DFT results

Formula & Space group & Case & Theory & Result & experimental value \\
\hline
La3Au4Ge4 & No. 71 & spin-paired calculation & DFT (PBE) & formation energy -0.74 eV per atom & - \\
rock salt lanthanum monoselenide & No. 225 & - & DFT (r2SCAN) & bulk modulus 73 GPa & bulk modulus = 74 GPa \\
Li3AuO & No. 221 & - & DFT (r2SCAN) & formation energy -1.26 eV per atom & - \\
TlFe3Te3 & No. 11 & - & DFT (r2SCAN) & largest atomic moment 3.03 μB; size of the spin polarisation at Fermi level 21 % & - \\
Mg3NiPt2Sn3 & P-62m & - & DFT (r2SCAN) & volume 18.1 Å³ per atom & - \\
zinc telluride & No. 63 & - & r2SCAN+rVV10 & magnetic moment 0.00 μB per atom & - \\
HfZrO4 & P21 & - & hybrid DFT (HSE06) & computed least direct gap 5.91 eV; computed band gap with spin-orbit coupling 5.71 eV; density 8.24 g/cm³; energy above competing phases 23 meV/atom & - \\
Mn2O2(SeO4) & C2 & - & r2SCAN+U+rVV10 & magnetic moment 0.00 μB per atom & - \\